Computed values

DFT (r2SCAN) run on SmAu₂Si₂ (#139) finished: bulk resistivity at room temperature = 16 μΩ-cm
DFT (r2SCAN) run on Co₇Pt₃ (#12) finished: saturation magnetization = 1.41 T, DOS spin polarization at E_F = -65 %
DFT (r2SCAN) run on Ti₄Ta₂Nb₅ (#2) finished: mean Bader charge on titanium atoms = 0.81 e, mean Bader charge on tantalum atoms = -0.63 e, mean Bader charge on niobium atoms = -0.40 e
r2SCAN+U run on NiIn₂GeO₆ (#146) finished: gravimetric heat capacity at constant volume (298 K) = 0.416 J/g·K
DFT-PBEsol run on AuCu (I41/amd) finished: lowest Γ-point phonon frequency excluding acoustic modes (imaginary reported as negative) = 104.2 cm^-1
r2SCAN with HSE06 band edges run on Rb₂WO₄ (#12), Hᵢ finished: ZPL (h⁺ capture at q = -1) = 3.72 eV, structural relaxation energy after a defect of charge -1 captures a hole = 1.71 eV, photoluminescence peak energy for radiative recombination of a valence-band hole with the defect in charge state -1 = 2.01 eV, FWHM at 300 K of the luminescence from hole capture by a centre of charge -1 = 0.74 eV
r2SCAN+U run on Ba₆UO₈ (#225) finished: Ba 5d contribution to N(E_F) in states per eV per Ba atom = 0.27, U 6d contribution to N(E_F) in states per eV per U atom = 0.029, U 5f contribution to N(E_F) in states per eV per U atom = 0.14, O 2p contribution to N(E_F) in states per eV per O atom = 0.011
r2SCAN+rVV10 run on AcIBr₂ (#63) finished: principal EFG component V_zz at the Br site = -9.15 ×10²¹ V/m², EFG asymmetry parameter η at the Br site = 0.39, Br NQCC (absolute value) = 68.3 MHz, frequency of the uppermost Br NQR line = 35.0 MHz
DFT (r2SCAN) run on Ce₄OS₄Cl₂ (#36) finished: d_NN(Ce–O) = 2.33 Å, d_NN(Ce–S) = 2.81 Å, d_NN(Ce–Cl) = 2.90 Å
B3LYP run on orthorhombic GdScO₃ finished: calculated minimum direct band gap = 6.34 eV
DFT (r2SCAN) run on Fe₃GaSi₂ (#123), (001) surface plane, no spin finished: work function φ = 4.4 eV
r2SCAN+U run on MnTiTeO6 (P-31c) finished: largest magnetic moment from the spin density integrated over an atomic sphere = 4.35 μB, average spin splitting in the highest 1 eV of occupied states = 0.011 eV, avg. spin splitting (CBM to CBM + 1 eV) = 0.006 eV, ΔE (lowest non-altermagnetic order minus lowest altermagnetic order) = 0.0 meV per magnetic atom
DFT (r2SCAN) run on ScAgAl₅ (#123), (001) surface plane finished: E_surf = 1.1 J m-2
DFT (r2SCAN) run on Ca₇Ga₃N₂ (#65) finished: second-order elastic constant C11 = 106 GPa, second-order elastic constant C12 = 26.1 GPa, second-order elastic constant C13 = 30.6 GPa, second-order elastic constant C22 = 72.0 GPa, second-order elastic constant C23 = 30.8 GPa, second-order elastic constant C33 = 94.5 GPa
r2SCAN+rVV10 run on P3̄m1 CaMg₂Sb₂(0001)/F4̄3m InP(111)B interface, coincidence cell 2 finished: ideal work of separation = 1.12 J m-2, minimum atom–atom distance between film and substrate = 2.52 Å, potential step due to the interface dipole = -0.811 eV
r2SCAN+U+rVV10 run on CsAgMnCl6 (P312) finished: mean Bader charge on cesium atoms = 0.90 e, mean Bader charge on silver atoms = 0.94 e, mean Bader charge on manganese atoms = 1.52 e, mean Bader charge on chlorine atoms = -0.56 e